Crystal  Space group  Case  Functional  Excess volume of the cell with one added O atom over the pristine cell [Å3]  Δμ_tot of the cell upon incorporation of a single O atom [Bohr magnetons]
Co2MnSn  Fm-3m  interstitial O  r2SCAN meta-GGA  15.5  3.01